DD-r2SCANH with spin-orbit coupling run on Sc3YO6 in P2_1/m finished: excess of the least direct gap over the band gap by DD-r2SCANH = 0.00 eV
DD-r2SCANH with spin-orbit coupling run on orthorhombic perovskite HfCaO3 finished: excess of the least direct gap over the band gap by DD-r2SCANH = 0.00 eV
DD-r2SCANH with spin-orbit coupling run on InCuSiSe4 in I-4 finished: excess of the least direct gap over the band gap by DD-r2SCANH = 0.00 eV
DD-r2SCANH with spin-orbit coupling run on Cu2AgPS4 in Pmn2_1 finished: excess of the least direct gap over the band gap by DD-r2SCANH = 0.15 eV
DD-r2SCANH with spin-orbit coupling run on Al2Sr3O6 in I4/mmm finished: excess of the least direct gap over the band gap by DD-r2SCANH = 0.16 eV
DD-r2SCANH run on TiK2Si3O9 in R3 finished: excess of the least direct gap over the band gap by DD-r2SCANH = 0.05 eV
DD-r2SCANH with spin-orbit coupling run on GaTlTe2 in I4/mcm finished: excess of the least direct gap over the band gap by DD-r2SCANH = 0.00 eV